Crystal, Symmetry, Functional, Result, experiment
rock-salt barium sulfide, -, PBE, bulk modulus 42 GPa, bulk modulus 55.6 GPa
K5Ni2Sn5As6, P3m1, r2SCAN, volume 27.3 Å³ per atom, -